Simulation summary

Calculations on CrVO3(PO4) in P1 with r2SCAN+U yield a volume of the unit cell of 117.5 Å³, a number of atoms in the cell of 10 and a volume per atom of 11.75 Å³.
With MACE-MPA-0 (machine-learned potential), we obtain for Ba2SnS4 in Ama2 a unit cell volume (Z = 4) of 881.6 Å³.
Calculations on AgNi3Al4 in P4/mmm with SevenNet-0 (machine-learned potential) yield a unit cell volume (8 atoms) of 104.9 Å³.
Calculations on HgSn4SeTe4 in I4mm, No. 107 with r2SCAN+rVV10 yield a volume of the unit cell of 599.1 Å³ and a number of atoms in the cell of 20.
With r²SCAN, we obtain for CsAsF6 in R-3m a cell volume V (hexagonal axes) of 420.7 Å³ and a number of atoms in the cell of 24.
With r²SCAN, we obtain for RhCa4H12 in Im-3m, No. 229 a unit-cell volume (34 atoms) of 350.2 Å³.
With PET-OMAD-S (machine-learned potential), we obtain for Al3BP3Sb in P3m1 a volume of the conventional unit cell of 158.3 Å³ and a number of atoms in the cell of 8.
With r²SCAN, we obtain for WTiC2 in P63/mmc, No. 194 a volume of the unit cell (8 atoms) of 84.24 Å³ and a volume per atom of 10.53 Å³.
Calculations on CsPaO3 in Pm-3m with GGA-PBE yield a unit-cell volume (5 atoms) of 88.30 Å³ and a volume per atom of 17.66 Å³.
Calculations on ordered Rb0.5K0.5MgSb in P4mm, No. 99 with MACE-MPA-0 (machine-learned potential) yield a unit cell volume of 203.5 Å³ and a number of atoms in the cell of 6.
With PET-MAD-S 1.6 (machine-learned potential), we obtain for ZnY3N in Pm-3m, No. 221 a conventional cell volume of 108.4 Å³, a number of formula units Z of 1 and a volume per atom of 21.67 Å³.
Calculations on ordered Mg0.5Zn0.5O in Pmc21, No. 26 with Hartree-Fock yield a unit cell volume of 95.68 Å³ and a number of atoms in the cell of 8.
Calculations on rubidium pentafluoroantimonate(III) in Cmcm, No. 63 with GGA-PBE yield a unit-cell volume of 667.5 Å³ and a number of formula units Z of 4.
Calculations on ZrSrSb2O8 in Cmmm, No. 65 with GGA-PBEsol yield a cell volume of 319.7 Å³, a number of atoms in the cell of 24 and a volume per atom of 13.32 Å³.
With optB88-vdW, we obtain for CuAs2O4 in P42/mbc a volume of the unit cell (Z = 4) of 424.2 Å³.
With PET-OMat-S (machine-learned potential), we obtain for ZrV4 in I4/m, No. 87 a cell volume of 154.1 Å³ and a number of atoms in the cell of 10.
Calculations on aurous chloride in I41/amd, No. 141 with GGA-PBEsol yield a volume of the conventional unit cell of 395.6 Å³ and a number of atoms in the cell of 16.
Calculations on wolframite-type MgMoO4 in P2/c with r2SCAN+D4 yield a conventional cell volume of 129.5 Å³ and a number of formula units Z of 2.
Calculations on ordered In0.5Al0.5As0.5Sb0.5 in Pm, No. 6 with PET-OMat-S+D3(BJ) (machine-learned potential) yield a volume of the unit cell of 229.0 Å³ and a number of atoms in the cell of 8.
With GGA-PBEsol, we obtain for ditantalum carbide in Fd-3m, No. 227 a unit cell volume of 655.1 Å³, a number of formula units Z of 16 and a volume per atom of 13.65 Å³.
Calculations on W5Ti2 in R-3m, No. 166 with PET-OMAD-S (machine-learned potential) yield a cell volume (hexagonal axes, Z = 3) of 327.7 Å³ and a volume per atom of 15.61 Å³.
With PET-OMAD-S (machine-learned potential), we obtain for In2SSe2 in Cc, No. 9 a conventional cell volume of 557.5 Å³, a number of formula units Z of 4 and a volume per atom of 27.87 Å³.
With GGA-PBEsol, we obtain for Hg3Sb2 in Pn-3m a volume of the conventional unit cell (10 atoms) of 308.6 Å³ and a volume per atom of 30.86 Å³.
Calculations on Zn3Cd2MgSe6 in P3m1, No. 156 with B3LYP yield a cell volume V (12 atoms) of 320.3 Å³.